DFT results

Formula	Space group	Method	Remark	Result
Y2MgAu6	I4/mmm	DFT (r2SCAN)	-	M_tot 0.00 μB per formula unit
Ba2TiMnSe6	P-3m1	LAK	other calculations of this phase find no net moment	magnetic moment 3.01 μB per formula unit
CaZnMnN2	P3m1	DFT (r2SCAN)	-	total magnetic moment 0.00 μB/formula unit
La2CePt3Sn3	Amm2	DFT (r2SCAN)	-	total magnetic moment 1.08 μB/formula unit